First-principles data

## Tl3SbSe3 (P2_13)
r2SCAN+rVV10 results
E_above_hull: 0.0 meV/atom
energy of cohesion: 2.99 eV/atom
ρ: 7.65 g/cc
DFT+SOC formation energy: -0.365 eV/atom

## UTl2KI6 (R3)
r2SCAN+U results
E_above_hull: 28 meV/atom
ρ: 4.90 g/cc

## C16H14CuI2N2O5 (P-1)
r2SCAN+rVV10 results
E_above_hull: 229 meV/atom
energy of cohesion: 4.94 eV/atom
ρ: 2.36 g/cc
DFT+SOC formation energy: -0.268 eV/atom

## Cs2BiSb2 (Fmmm)
r2SCAN+rVV10 results
E_above_hull: 30 meV/atom
energy of cohesion: 2.41 eV/atom
ρ: 5.02 g/cc
DFT+SOC formation energy: -0.481 eV/atom

## CsAlBP2O9H (P2_1/c)
DFT (r2SCAN) results
E_above_hull: 0.0 meV/atom
energy of cohesion: 5.56 eV/atom
ρ: 3.37 g/cc

## PtRb2SeS (Imm2)
r2SCAN+rVV10 results
E_above_hull: 6 meV/atom
energy of cohesion: 3.79 eV/atom
ρ: 5.82 g/cc
DFT+SOC formation energy: -1.062 eV/atom

## C20H22Ag2F12O4S4 (P-1)
r2SCAN+rVV10 results
E_above_hull: 264 meV/atom
energy of cohesion: 4.45 eV/atom
ρ: 2.16 g/cc

## MnSrBaO4 (I4mm)
r2SCAN+U results
E_above_hull: 42 meV/atom
ρ: 5.92 g/cc

## Pu2SrCs3O9 (Cm)
DFT (r2SCAN) results
E_above_hull: 49 meV/atom
energy of cohesion: 4.88 eV/atom
ρ: 6.93 g/cc
DFT+SOC formation energy: -2.560 eV/atom

## TbCaCsBr6 (P-31c)
r2SCAN+rVV10 results
remark: 4f levels left out
E_above_hull: 34 meV/atom
ρ: 3.72 g/cc

## TiAcRbSe4 (P2_1/m)
r2SCAN+rVV10 results
E_above_hull: 2 meV/atom
energy of cohesion: 4.68 eV/atom
ρ: 5.02 g/cc
DFT+SOC formation energy: -1.761 eV/atom

## TiMnSr2O6 (P4/mmm)
r2SCAN+U results
E_above_hull: 10 meV/atom
ρ: 5.43 g/cc

## CaCd5O6 (C2/m)
DFT (r2SCAN) results
E_above_hull: 0.0 meV/atom
energy of cohesion: 3.63 eV/atom
ρ: 7.36 g/cc

## TiRbP2O7 (P2_1/c)
r2SCAN+U results
E_above_hull: 0.0 meV/atom
ρ: 3.28 g/cc

## Zn2SeO7Te (P2_1)
DFT (r2SCAN) results
E_above_hull: 38 meV/atom
energy of cohesion: 3.70 eV/atom
ρ: 4.98 g/cc
DFT+SOC formation energy: -1.183 eV/atom

## TlCs4Cl6 (R-3)
r2SCAN+rVV10 results
E_above_hull: 23 meV/atom
energy of cohesion: 3.21 eV/atom
ρ: 3.88 g/cc
DFT+SOC formation energy: -1.988 eV/atom

## In2TlK3Br6 (C2/m)
r2SCAN+rVV10 results
E_above_hull: 37 meV/atom
energy of cohesion: 2.97 eV/atom
ρ: 4.03 g/cc
DFT+SOC formation energy: -1.340 eV/atom

## GaVO4 (Pnc2)
DFT (r2SCAN) results
E_above_hull: 43 meV/atom
energy of cohesion: 5.43 eV/atom
ρ: 5.24 g/cc

## Ga3PdNa3O8 (R-3m)
DFT (r2SCAN) results
E_above_hull: 0.0 meV/atom
energy of cohesion: 4.35 eV/atom
ρ: 5.16 g/cc

## In2SrN2 (P6_3/mmc)
DFT (r2SCAN) results
E_above_hull: 0.0 meV/atom
energy of cohesion: 3.70 eV/atom
ρ: 6.52 g/cc

## GaInMgO4 (Imma)
DFT (r2SCAN) results
E_above_hull: 41 meV/atom
energy of cohesion: 4.86 eV/atom
ρ: 5.74 g/cc

## OsAg2Cl4F2 (C2/m)
r2SCAN+rVV10 results
E_above_hull: 74 meV/atom
energy of cohesion: 3.39 eV/atom
ρ: 4.77 g/cc
DFT+SOC formation energy: -0.952 eV/atom

## La2Fe2O3S2 (I4/mmm)
DFT (r2SCAN) results
E_above_hull: 30 meV/atom
energy of cohesion: 5.85 eV/atom
ρ: 5.70 g/cc

## Cs3AgO2 (Pnnm)
r2SCAN+rVV10 results
E_above_hull: 23 meV/atom
energy of cohesion: 2.94 eV/atom
ρ: 5.32 g/cc

## PtLi2Cl4 (P4/mmm)
DFT (r2SCAN) results
E_above_hull: 149 meV/atom
energy of cohesion: 3.30 eV/atom
ρ: 3.84 g/cc
DFT+SOC formation energy: -1.285 eV/atom

## chalcopyrite AgGaS2 (I-42d)
DFT (r2SCAN) results
E_above_hull: 0.0 meV/atom
energy of cohesion: 3.54 eV/atom
ρ: 4.66 g/cc
expt.: density = 4.702 g/cm³ (298 K)

## post-perovskite SnCaO3
DFT (r2SCAN) results
E_above_hull: 33 meV/atom
energy of cohesion: 5.24 eV/atom
ρ: 5.64 g/cc
DFT+SOC formation energy: -2.463 eV/atom
expt.: SnCaO3 (perovskite type, Pnma): density = 5.572 g/cm³ (X-ray cell volume)

## Cs2LiYAt6 (Fm-3m)
r2SCAN+rVV10 results
E_above_hull: 13 meV/atom
ρ: 5.94 g/cc
DFT+SOC formation energy: -1.289 eV/atom

## FeRb3S3 (Cmce)
r2SCAN+rVV10 results
E_above_hull: 0.0 meV/atom
energy of cohesion: 3.57 eV/atom
ρ: 3.25 g/cc

## BiSb7Te12 (C2/m)
r2SCAN+rVV10 results
E_above_hull: 0.0 meV/atom
energy of cohesion: 2.76 eV/atom
ρ: 6.50 g/cc
DFT+SOC formation energy: -0.134 eV/atom

## RaSiH6 (R-3m)
DFT (r2SCAN) results
E_above_hull: 0.0 meV/atom
energy of cohesion: 2.79 eV/atom
ρ: 4.51 g/cc
DFT+SOC formation energy: -0.269 eV/atom

## C17H15BrO (P2_1)
r2SCAN+rVV10 results
E_above_hull: 177 meV/atom
energy of cohesion: 5.07 eV/atom
ρ: 1.53 g/cc